First-principles data

Crystal; Space group; Functional; Result
YSi(010) on Au(111); -; r²SCAN+rVV10; "work of separation 2.39 J/m^2; shortest film–substrate distance 2.48 Å; contact potential difference -2.70 eV"
Mn2CrO6; P-31m; r²SCAN+U; "real part ε1 of the complex permittivity for 633 nm light 7.3; absorptive part ε2 of the complex permittivity for 633 nm light 2.5"